Calculated properties

- Tl5UTe5 (P-1): r2SCAN+rVV10 density of states effective mass for electrons 3.7 m0, Nc at room temperature 1.8e+20 per cm³, separation between the lowest conduction band and the next one of the same spin 0.04 eV, effective mass of holes 0.75 m0, m*_DOS,h 1.4 m0, valence-band effective DOS at room temperature 4.4e+19 per cm³
- rhombohedral SrCo3(CO3)4 (R3, No. 146): r2SCAN+U density of states effective mass for electrons 14 m0, Nc at room temperature 1.3e+21 per cm³, separation between the lowest conduction band and the next one of the same spin 0.00 eV, separation between Ec↑ and Ec↓ 0.06 eV, effective mass of holes 4.3 m0, m*_DOS,h 4.9 m0
- monoclinic Ca2ZrMoO6 (P21/c, No. 14): r2SCAN+U density of states effective mass for electrons 2.9 m0, Nc at room temperature 1.3e+20 per cm³, separation between the lowest conduction band and the next one of the same spin 0.06 eV, effective mass of holes 6.7 m0, m*_DOS,h 9.7 m0, valence-band effective DOS at room temperature 7.6e+20 per cm³
- trigonal RbAg3Cd(CN)6 (P312, No. 149): DFT-r2SCAN density of states effective mass for electrons 0.82 m0, Nc at room temperature 1.8e+19 per cm³, spacing of the two lowest CBs 1.13 eV, effective mass of holes 2.0 m0, m*_DOS,h 3.0 m0, valence-band effective DOS at room temperature 1.3e+20 per cm³